Simulation summary

HgGaSe<sub>2</sub> (space group I4/mcm) (P = 2 GPa) was studied in r2SCAN, where its ΔV/V equals -5.492 %.